{"formula": "trigonal Ti3TaIn2", "sg": "P-3m1", "xc": "optPBE-vdW", "volume of the conventional unit cell [Å³]": 111.6, "number of formula units Z": 1}
{"formula": "YLiOTe", "sg": "P3m1", "xc": "MACE-MPA-0 (machine-learned potential)", "unit cell volume [Å³]": 84.82, "number of atoms in the cell": 4}
{"formula": "monoclinic Zr2Ta2Si3Ge", "sg": "Pm", "xc": "DFT (PBE)", "volume of the unit cell [Å³]": 138.8, "number of atoms in the cell": 8}
{"formula": "tetragonal CdZn2Te3", "sg": "I-4m2", "xc": "DFT (PBEsol)", "conventional cell volume (12 atoms) [Å³]": 359.2}